{"compound": "In₃P₂As", "space_group": "C222", "method": "GFN1-xTB (tight binding)", "conventional cell volume [Å³]": 648.7, "number of atoms in the cell": 24}
{"compound": "Al₈Zn₁₆Cu₇LiS₃₂", "space_group": "I4̄2m", "method": "B3LYP", "volume of the unit cell [Å³]": 2577, "number of formula units Z": 2}